| Formula | Space group | Case | Method | Result |
|---|---|---|---|---|
| ScO | R-3m | (10-10) surface, 9.5 Å film | LDA | vacuum work function 2.7 eV |
| BaPtGa3 | Cmcm | - | r2SCAN | Im ε_inter at ħω = 0.5 eV 88; Im ε_inter at ħω = 0.75 eV 57; Im ε_inter at ħω = 1 eV 36; Im ε_inter at ħω = 1.25 eV 29; Im ε_inter at ħω = 1.5 eV 23; Im ε_inter at ħω = 2 eV 15 |
| cubic gallium tantalate | F-43m, cubic | - | optB86b-vdW | formation energy -2.4 eV per atom |
| orthorhombic Cu2 Se1 Sn1 Te2 | Cmc21, orthorhombic | - | PBEsol | volume 26 Å³/atom |